Calculated properties

With PBEsol, quasi-harmonic to first order, at constant pressure, we obtain for NbP2 (niobium diphosphide) (No. 12) a constant-pressure heat capacity at 300 K calculated with PBEsol of 64.5 J/(mol K).
With PBEsol, quasi-harmonic to first order, at constant pressure, with the electrons' part, if any, we obtain for PaPtIn (F-43m) a constant-pressure heat capacity at 300 K calculated with PBEsol of 76.2 J/(mol K).
With PBEsol, quasi-harmonic to first order, at constant pressure, we obtain for Al2BC (No. 166) a constant-pressure heat capacity at 300 K calculated with PBEsol of 74.4 J/(mol K).
With PBEsol, quasi-harmonic to first order, at constant pressure, with the electrons' part, if any, we obtain for Al2CO (aluminium monoxycarbide) (No. 33) a constant-pressure heat capacity at 300 K calculated with PBEsol of 67.6 J/(mol K).
Calculations on BaSi (barium monosilicide) (No. 63) with PBEsol, quasi-harmonic to first order, at constant pressure, with the electrons' part, if any yield a constant-pressure heat capacity at 300 K calculated with PBEsol of 48.4 J/(mol K).
Calculations on ThRuSi3 (No. 107) with PBEsol, quasi-harmonic to first order, at constant pressure, with the electrons' part, if any yield a constant-pressure heat capacity at 300 K calculated with PBEsol of 113.5 J/(mol K).
Calculations on MnZr6I12 (No. 148) with PBEsol, quasi-harmonic to first order, at constant pressure, with the electrons' part, if any yield a constant-pressure heat capacity at 300 K calculated with PBEsol of 469 J/(mol K).
Calculations on Ga3Si5P2 (No. 160) with PBEsol, quasi-harmonic to first order, at constant pressure, with the electrons' part, if any yield a constant-pressure heat capacity at 300 K calculated with PBEsol of 212 J/(mol K).
With PBEsol, quasi-harmonic to first order, at constant pressure, with the electrons' part, if any, we obtain for Hf7Al6 (No. 166) a constant-pressure heat capacity at 300 K calculated with PBEsol of 308 J/(mol K).
Calculations on YbCdGe (No. 189) with PBEsol, quasi-harmonic to first order, at constant pressure yield a constant-pressure heat capacity at 300 K calculated with PBEsol of 76.2 J/(mol K).
Calculations on Tm2Zn17 (No. 166) with PBEsol, quasi-harmonic to first order, at constant pressure, with the electrons' part, if any yield a constant-pressure heat capacity at 300 K calculated with PBEsol of 475 J/(mol K).
With PBEsol, quasi-harmonic to first order, at constant pressure, we obtain for calcite-type scandium orthoborate (ScBO3) a constant-pressure heat capacity at 300 K calculated with PBEsol of 80.5 J/(mol K).